First-principles data

[DFT (LDA)] orthorhombic La2YNbO7 in #40: unit cell volume = 599.6 Å³, number of atoms in the cell = 44
[DFT (r2SCAN)] W2TiVS8 in Cmm2: unit cell volume = 446.7 Å³, number of formula units Z = 2
[BLYP] double perovskite Cs2NaBiCl6: unit cell volume = 1429 Å³, number of atoms in the cell = 40
[DFT (r2SCAN)] orthorhombic SrGeOS in #57: volume of the unit cell = 348.6 Å³, number of atoms in the cell = 16